Simulation summary

Q: What does r2SCAN give for Hf2Ir [I4/mcm]?
A: The theoretical VBM–CBM gap is 0.00 eV.

Task: estimate the r2SCAN+rVV10 result for NbW3S3Se4Te [Cm, monoclinic].
Answer: theoretical VBM–CBM gap 0.00 eV